Computed values

Task: estimate the PBEsol + spin-orbit coupling result for Sc₄C₂SbSe (P-6m2).
Answer: Tc with μ* = 0.10 0.17 K and Tc with μ* = 0.16 0.00 K